Calculations on V₃Ta₂HfC₃ (#156) with r2SCAN meta-GGA yield a V/N of 12.7 Å^3/atom.

Calculations on Pt₃S₂Se₂Te₂ (#156) (-1.5% [11-20] uniaxial strain) with r2SCAN+rVV10 yield a lattice parameter a of 3.776 Å, a lattice constant c of 16.02 Å, a mass density of 9.002 g cm⁻³, an average nearest-neighbor distance of 2.520 Å, a min. Te–1NN distance of 2.611 Å and a longest center-to-vertex distance in the Te coordination polyhedron of 2.630 Å.

Calculations on p-type transport in Ga₄Sb₃As (#121) with r2SCAN with spin–orbit coupling (remark: The undoped crystal's own electrons and holes change the coefficient by 10 μV/K or more up to 10¹⁸ per cm³ at 600 K and up to 10¹⁹ at 900 K, and the second set's often at heavier doping and lower temperature too. Those values, of which some even have their sign reversed, hang on the gap, and on giving electrons and holes the same relaxation time. r2SCAN usually makes a gap too narrow. HSE06 gives these bands a gap of 0.73 eV) yield a largest ratio of power factor to scattering time at 300 K with a thermopower of at least 100 μV/K in magnitude of 4.3 ×10¹⁰ W/(m K² s), a largest ratio of power factor to scattering time at 600 K with a thermopower of at least 100 μV/K in magnitude of 15 ×10¹⁰ W/(m K² s) and a largest ratio of power factor to scattering time at 900 K with a thermopower of at least 100 μV/K in magnitude of 36 ×10¹⁰ W/(m K² s).

Calculations on AlZn₄Rh₅ (#123) with r2SCAN meta-GGA yield an average volume of rhodium atoms by Bader partitioning of 17.2 Å3, an average volume of zinc atoms by Bader partitioning of 10.4 Å3 and an average volume of aluminum atoms by Bader partitioning of 5.0 Å3.

Calculations on Y₆P₂SeS₃ (#12) with r2SCAN meta-GGA yield an Y-4d N(E_F) per eV per Y atom of 0.52, a P-3p N(E_F) per eV per P atom of 0.062, a Se-4p N(E_F) per eV per Se atom of 0.059 and a S-3p N(E_F) per eV per S atom of 0.058.

With r2SCAN with HSE06 band edges, we obtain for Cr replacing Zr (Cr_Zr) in ZrHfO₄ (#65) a (+2/+1) CTL above the VBM of 0.81 eV, a (+2/+1) CTL below the CBM of 4.49 eV, a (+1/0) CTL above the VBM of 1.11 eV, a (+1/0) CTL below the CBM of 4.18 eV, a (0/−1) CTL above the VBM of 1.64 eV and a (0/−1) CTL below the CBM of 3.65 eV.

With r2SCAN meta-GGA, we obtain for PtNiFe (#38) a density of states at the Fermi energy including spin-orbit interaction of 0.60 per eV per atom and a SOC-corrected cohesive energy of 5.00 eV atom⁻¹.

With r2SCAN meta-GGA, we obtain for Zr2Co (Cmcm) a d_NN(Zr–Co) of 2.52 Å.

With r2SCAN meta-GGA, we obtain for Sn₂Nb₃ScC₂ (#156) a volume-normalised absorption cross-section of a small spherical particle in water over 400–700 nm of 14 μm²/μm³ and a volume-normalised absorption cross-section of a small spherical particle in water over 700–1350 nm of 5.6 μm²/μm³.

With r2SCAN meta-GGA, we obtain for TlRb₂SbF₆ (#146) a theoretical smallest direct gap including spin–orbit coupling (SOC) of 4.28 eV.

With r2SCAN meta-GGA, we obtain for Ti2PtNiSi2 (R3m) (+1.2% uniaxial strain along [11-20]) a median of the energy distribution of optical transitions of 2.957 eV, a strain energy per atom of 1.453 meV per atom and a tension-positive uniaxial stress of 2.670 GPa.

With r2SCAN meta-GGA, we obtain for AlInAg₂Sc₄ (#166) (remark: metallic, and in good metals electrons carry most of the heat) a bulk modulus divided by modulus of rigidity of 2.12, a longitudinal wave velocity of 5.00 km s⁻¹, a speed of sound (transverse waves) of 2.69 km s⁻¹, a Debye-averaged speed of sound of 3.00 km s⁻¹, a Debye characteristic temperature of 326 K and a lower limit of lattice thermal conductivity of 0.77 W/(m·K).